Calculated properties

[r²SCAN] Ag₄RaS₃ [Cmcm]: mean atomic volume = 23 Å³/atom
[r²SCAN] ZnAuNi₂ [I4/mmm]: mean atomic volume = 13 Å³/atom